Computed values

r²SCAN run on IrLa₃Ba [C2/m] finished: volume = 41 A^3/atom
GGA-PBEsol run on AlCr₂Hf₂C₃ [P6₃/mmc] finished: volume = 12 A^3/atom